| Crystal | Symmetry | Method | Result |
|---|---|---|---|
| In12GaSn3 | P4/mmm, tetragonal | r²SCAN | interband part of Im ε(ω) at a photon energy of 3 eV 5.9; interband part of Im ε(ω) at a photon energy of 5 eV 1.1 |
| Mg2Cu3Al | P6_3/mmc, hexagonal | r²SCAN | interband part of Im ε(ω) at a photon energy of 3 eV 10; interband part of Im ε(ω) at a photon energy of 5 eV 4.5 |
| Cu3AgZn2 | C2/m, monoclinic | r²SCAN | interband part of Im ε(ω) at a photon energy of 3 eV 8.7; interband part of Im ε(ω) at a photon energy of 5 eV 4.6 |
| Ca3La3Au4 | Amm2, orthorhombic | r²SCAN | interband part of Im ε(ω) at a photon energy of 0.5 eV 99; interband part of Im ε(ω) at a photon energy of 0.75 eV 60; interband part of Im ε(ω) at a photon energy of 1 eV 39; interband part of Im ε(ω) at a photon energy of 1.25 eV 23; interband part of Im ε(ω) at a photon energy of 1.5 eV 20; interband part of Im ε(ω) at a photon energy of 2 eV 11 |
| WRhPd | Cmcm, orthorhombic | r²SCAN | interband part of Im ε(ω) at a photon energy of 3 eV 31; interband part of Im ε(ω) at a photon energy of 5 eV 10 |
| MgAu5Te | P4/mmm | r²SCAN | interband part of Im ε(ω) at a photon energy of 3 eV 9.3; interband part of Im ε(ω) at a photon energy of 5 eV 5.2 |
| Mg4Pd15Cu | P4/mmm, tetragonal | r²SCAN | interband part of Im ε(ω) at a photon energy of 0.5 eV 78; interband part of Im ε(ω) at a photon energy of 0.75 eV 52; interband part of Im ε(ω) at a photon energy of 1 eV 28; interband part of Im ε(ω) at a photon energy of 1.25 eV 22; interband part of Im ε(ω) at a photon energy of 1.5 eV 19; interband part of Im ε(ω) at a photon energy of 2 eV 16 |
| Rh3PdB2 | Pm, monoclinic | r²SCAN | interband part of Im ε(ω) at a photon energy of 0.5 eV 100; interband part of Im ε(ω) at a photon energy of 0.75 eV 46; interband part of Im ε(ω) at a photon energy of 1 eV 32; interband part of Im ε(ω) at a photon energy of 1.25 eV 27; interband part of Im ε(ω) at a photon energy of 1.5 eV 24; interband part of Im ε(ω) at a photon energy of 2 eV 17 |